Computed values

crystal  symmetry  method  result
Sr4CaYCu4Co2O14  C2/m  r²SCAN+U  J_s 0.27 T; DOS spin polarization at E_F 46 %
Cs4Sc3NpSe8  R-3m  r²SCAN+rVV10  J_s 0.097 T
Zn3MnCr8Te16  R3m  r²SCAN+rVV10  J_s 0.46 T; DOS spin polarization at E_F 92 %
Hf2ZrCo4Si4  Immm  r2SCAN  J_s 0.15 T; DOS spin polarization at E_F -2 %
BaPaMoO6  P-31c  r2SCAN  J_s 0.076 T
Y2Co17C  C2/m  r2SCAN  J_s 1.36 T; DOS spin polarization at E_F -57 %
Ti3AuIn2  P4/mmm  r2SCAN  J_s 0.087 T; DOS spin polarization at E_F 19 %
Ni3Pt4Zn  I4/mmm  r2SCAN  J_s 0.41 T; DOS spin polarization at E_F -52 %
MgVNi6  P4/mmm  r2SCAN  J_s 0.076 T; DOS spin polarization at E_F -81 %
Ba2SrAg  Cmcm  r2SCAN  J_s 0.026 T; DOS spin polarization at E_F 25 %
SrHg4F12  Im-3  r2SCAN  J_s 0.019 T; DOS spin polarization at E_F 2 %
LiCe2I6  P-1  r²SCAN+rVV10  J_s 0.096 T
C24H22CuN4O8  P-1  r²SCAN+rVV10  J_s 0.021 T
RbPuTiCl6  C2/c  r²SCAN+U+rVV10  J_s 0.29 T
Na3NpV2S6  C2/m  r2SCAN  J_s 0.39 T
FeWN2  P63/mmc  r2SCAN  J_s 0.00 T; abs((N_↑ − N_↓)/(N_↑ + N_↓)) at E_F 0.00 %; energy change from FM to the most stable non-FM ordering -39 meV per magnetic atom
CdUF6  Fm-3m  r²SCAN+U  J_s 0.14 T
Cs4Ce3YSe8  R-3m  r²SCAN+rVV10  J_s 0.021 T
Li3V2O2(PO4)2  P-1  r²SCAN+U  J_s 0.21 T
Sc4O  Cmce  r2SCAN  J_s 0.30 T; DOS spin polarization at E_F -50 %
Ni5Ir  P4/mmm  r2SCAN  J_s 0.75 T; DOS spin polarization at E_F -60 %
PuCl4  P2/c  r²SCAN+rVV10  J_s 0.31 T
Ba3Pa2PuAs6  C2/m  r²SCAN+rVV10  J_s 0.18 T; DOS spin polarization at E_F 64 %
Li4MnTaO6  C2  r²SCAN+U  J_s 0.42 T
Ba2PaPuO6  P21/c  r2SCAN  J_s 0.34 T
V12Cr  R-3m  r2SCAN  J_s 0.017 T; DOS spin polarization at E_F 20 %
GdLuS3  Cmcm  r2SCAN  J_s 0.73 T
Cs13Nb2In6As10  P-1  r²SCAN+rVV10  J_s 0.010 T
V7Co  I4/mmm  r2SCAN  J_s 0.013 T; DOS spin polarization at E_F 2 %
Sc2Ni3Pt3  Pmmm  r2SCAN  J_s 0.13 T; DOS spin polarization at E_F -69 %
NaLiNbBr6  P-31c  r²SCAN+rVV10  J_s 0.047 T
K2UPu2S6  C2/m  r²SCAN+rVV10  J_s 0.44 T